Simulation summary

Within r2SCAN, PtLiTeO₆ [No. 163] is found to have a distance to the convex hull of 71 meV atom⁻¹, a cohesion energy of 3.97 eV per atom, a density of states at the Fermi level of 0.40 per eV per atom, a bare electronic specific heat coefficient γ of 8.46 mJ/(mol K²), a density of 6.79 g cm⁻³ and a DFT+SOC formation energy of -1.019 eV per atom.

AlAu₁₄Cr [No. 38] was studied in r2SCAN, where its distance to the convex hull equals 29 meV atom⁻¹, its cohesion energy equals 3.50 eV per atom, its density of states at the Fermi level equals 0.30 per eV per atom, its bare electronic specific heat coefficient γ equals 11.2 mJ/(mol K²), its density equals 16.95 g cm⁻³ and its DFT+SOC formation energy equals -0.066 eV per atom.

SnTi₂La [No. 63] was studied in r2SCAN, where its distance to the convex hull equals 59 meV atom⁻¹, its cohesion energy equals 4.57 eV per atom, its density of states at the Fermi level equals 0.50 per eV per atom, its bare electronic specific heat coefficient γ equals 4.68 mJ/(mol K²), its density equals 5.96 g cm⁻³ and its DFT+SOC formation energy equals -0.436 eV per atom.

AlCu₂Sr₂ [No. 15] was studied in r2SCAN, where its distance to the convex hull equals 70 meV atom⁻¹, its cohesion energy equals 3.13 eV per atom, its density of states at the Fermi level equals 0.59 per eV per atom, its bare electronic specific heat coefficient γ equals 6.90 mJ/(mol K²) and its density equals 4.39 g cm⁻³.